Calculations on the rhombohedral GeAs<sub>2</sub>Se<sub>4</sub> (10-17) surface (No. 166) (Se termination above GeAs<sub>2</sub>Se<sub>2</sub>, from the bulk band edges) with HSE yield a surface ionization energy of 4.95 eV.
Calculations on a (01-15) slab of AuCrS2 (No. 166) (half a layer of Au termination above S, from the bulk band edges) with HSE yield a surface ionization energy of 6.01 eV.
Calculations on a (100) slab of monoclinic CaBiCuS<sub>3</sub> (calcium bismuth copper sulfide) (No. 11) (Cu termination above S, from the bulk band edges) with HSE yield a surface ionization energy of 5.12 eV.
Calculations on the (01-1) surface of C18H10N4O4Zn (P-1) (ending in half a plane of C over H, from the bulk band edges) with HSE yield a surface ionization energy of 6.73 eV.
Calculations on a (101) slab of tetragonal Ba<sub>3</sub>Zr<sub>2</sub>Se<sub>7</sub> (barium zirconium selenide) (No. 139) (a half layer of Ba termination above Se, from the bulk band edges) with r2SCAN+rVV10 yield a surface ionization energy of 4.34 eV.
Calculations on the monoclinic LaMnTeO<sub>6</sub> (011) surface (No. 15) (2 O termination above 2 O and MnTe, from the bulk band edges) with r2SCAN+U yield a surface ionization energy of 5.88 eV.
Calculations on a (0001) slab of takedaite (Ca<sub>3</sub>(BO<sub>3</sub>)<sub>2</sub>) (BO<sub>3</sub> termination above 3 Ca, from the bulk band edges) with HSE yield a surface ionization energy of 6.51 eV.
Calculations on the triclinic Ag<sub>2</sub>CdZn<sub>3</sub>Ga<sub>2</sub>S<sub>8</sub> (001) surface (No. 1) (S termination above 2 Zn, from the bulk band edges) with HSE yield a surface ionization energy of 6.78 eV.
With HSE, we obtain for a (010) slab of orthorhombic Ba<sub>2</sub>LaAlSe<sub>5</sub> (barium lanthanum aluminum selenide) (No. 36) (Se termination above Se, from the bulk band edges) a surface ionization energy of 6.73 eV.
Calculations on a (100) slab of orthorhombic CuTa<sub>2</sub>O<sub>6</sub> (copper tantalum oxide) (No. 44) (d<sub>slab</sub> = 8.5 Å) with GGA-PBEsol yield a surface ionization energy of 6.78 eV.
Calculations on the (100) surface of sulvanite Cu3VS4 (P-43m) (ending in half a plane of Cu over 2 S, from the bulk band edges) with HSE yield a surface ionization energy of 4.99 eV.
With HSE, we obtain for a (120) slab of orthorhombic RbVO<sub>3</sub> (rubidium vanadium oxide) (No. 57) (2 O termination above O, from the bulk band edges) a surface ionization energy of 8.30 eV.
Calculations on a (11-20) slab of rhombohedral CdHg<sub>3</sub>Te<sub>4</sub> (cadmium mercury telluride) (No. 160) (d<sub>slab</sub> = 9.2 Å) with HSE (remark: doubtful: the cells may differ in a second way, such as a distortion that only some of them made, so their differences needn't come from the stated change) yield a surface ionization energy of 5.45 eV.
With rev-vdW-DF2, we obtain for a (100) film of Li5CuO4 (about 10 Å thick (on the ordered crystal's own axes), with Na for the outermost Li) an ionization energy of 2.49 eV.
With TM, we obtain for the monoclinic MgCdSeTe (010) surface (No. 9) (d<sub>slab</sub> = 8.8 Å) a surface ionization energy of 5.84 eV.
With r2SCAN+U, we obtain for the triclinic Sr<sub>6</sub>MnIn(BO<sub>3</sub>)<sub>6</sub> (1-12) surface (No. 2) (O termination above O, 2 O, B and Sr, from the bulk band edges) a surface ionization energy of 5.39 eV.